orthorhombic CrWN2 (space group Pmm2, No. 25) by SCAN+rVV10 → DOS within ~0.2 eV of E_F 0.621 states/eV per atom, average Fermi velocity 3.330 10⁵ m/s
hexagonal GaN, point defect Zn_Ga by HSE06 (remark: shallow levels aren't counted) → highest stable charge state q_max 0 e, lowest stable charge state -1 e
(101)-oriented triclinic C16H20CoN14S2 surface (space group P-1, No. 2), S termination above H, a half layer of H4N2, 2 C, C2HN and H, from the bulk band edges by r²SCAN+rVV10 → surface electron affinity (EA) 3.63 eV
Na2Se (space group Pn-3m), on the lattice of Ag2Se by r2SCAN → electron effective mass 0.28 m₀